Simulation summary

| Formula | Symmetry | Method | Stiffness matrix element C12 [GPa] | Stiffness matrix element C13 [GPa] | Stiffness matrix element C33 [GPa] | Stiffness matrix element C44 [GPa] | Maximum local spin moment [μB] | Poisson's ratio (Voigt–Reuss–Hill average) |
|---|---|---|---|---|---|---|---|---|
| Ta₂FeCu | P4/mmm | DFT (PBEsol) | 172.3 | 204.6 | 247.9 | 54.44 | 1.167 | 0.400 |